{"compound": "Ni₄SiGe₃", "space_group": "Pm", "method": "DFT (PBE)", "volume of the unit cell [Å³]": 108.4, "number of atoms in the cell": 8}
{"compound": "Zn₃BN₃", "space_group": "P6₃/mmc", "method": "r2SCAN meta-GGA", "volume of the unit cell (Z = 2) [Å³]": 162.7, "volume per atom [Å³]": 11.62}
{"compound": "Mn₅CoIn₆", "space_group": "Immm", "method": "HSE06 hybrid DFT", "remark": "doubtful", "volume of the unit cell [Å³]": 527.4, "number of atoms in the cell": 24}
{"compound": "NiPtGeSi", "space_group": "Pmn21", "method": "DFT (PBEsol)", "volume of the unit cell (8 atoms) [Å³]": 113.2}
{"compound": "IrAsO4", "space_group": "I41md", "method": "PET-OMat-S (machine-learned potential)", "volume of the unit cell [Å³]": 260.4, "number of atoms in the cell": 24}
{"compound": "BaCuZn₂", "space_group": "R-3m", "method": "rSCAN", "volume of the unit cell (hexagonal axes) [Å³]": 282.7, "number of formula units Z": 3}
{"compound": "Mg₂Ag₂Ga", "space_group": "C2/m", "method": "r2SCAN meta-GGA", "volume of the unit cell (20 atoms) [Å³]": 362.8}
{"compound": "Heusler Rh₂MnSn", "method": "BEEF-vdW", "volume of the unit cell [Å³]": 253.1, "number of formula units Z": 4}
{"compound": "Zn₃Mg₃Se₂Te₄", "space_group": "Cm", "method": "DFT (PBEsol)", "volume of the unit cell (24 atoms) [Å³]": 681.2, "volume per atom [Å³]": 28.38}
{"compound": "CdMgS₂", "space_group": "R3m", "method": "SevenNet-0 (machine-learned potential)", "volume of the unit cell (hexagonal axes) [Å³]": 295.2, "number of formula units Z": 3}
{"compound": "Au₃Ga₃Sb₂", "space_group": "Pmm2", "method": "PET-OMAD-S (machine-learned potential)", "volume of the unit cell (8 atoms) [Å³]": 176.8}
{"compound": "La2YH6F3", "space_group": "R-3m", "method": "DFT (PBEsol)", "volume of the unit cell (hexagonal axes) [Å³]": 573.2, "number of atoms in the cell": 36}